{"compound": "FeCr2O4", "space_group": "I41/amd", "method": "r²SCAN", "μ_0M [T]": 0.32, "energy gain of the FM state over the most stable alternative spin configuration [meV per magnetic atom]": -70, "expt.": "FeCr2O4 (spinel, Fd-3m): saturation moment per atom = 0.11 μB"}
{"compound": "tetragonal Co2VO4", "space_group": "No. 141", "method": "r²SCAN+U", "μ_0M [T]": 0.79, "energy gain of the FM state over the most stable alternative spin configuration [meV per magnetic atom]": -26, "expt.": "Co2VO4 (spinel, Fd-3m): saturation moment per atom = 0.03 μB (4.2 K)"}
{"compound": "rhombohedral Cu2Cr5Se8", "space_group": "No. 166", "method": "r²SCAN+rVV10", "μ_0M [T]": 0.64, "energy gain of the FM state over the most stable alternative spin configuration [meV per magnetic atom]": 25}
{"compound": "tetragonal CoTaO4", "space_group": "No. 109", "method": "r²SCAN+U", "μ_0M [T]": 0.00, "energy gain of the FM state over the most stable alternative spin configuration [meV per magnetic atom]": -73.6}
{"compound": "orthorhombic CrO", "space_group": "No. 63", "method": "r²SCAN+U", "μ_0M [T]": 0.00}
{"compound": "Fe3TiO6", "space_group": "P1", "method": "r²SCAN+U", "μ_0M [T]": 0.99, "energy gain of the FM state over the most stable alternative spin configuration [meV per magnetic atom]": -83.5}
{"compound": "orthorhombic YCoSn", "space_group": "No. 62", "method": "r²SCAN", "μ_0M [T]": 0.00, "abs((N_↑ − N_↓)/(N_↑ + N_↓)) at E_F [%]": 0.0, "energy gain of the FM state over the most stable alternative spin configuration [meV per magnetic atom]": -55}
{"compound": "cubic Sr2AlOsO6", "space_group": "No. 225", "method": "HSE", "μ_0M [T]": 0.00}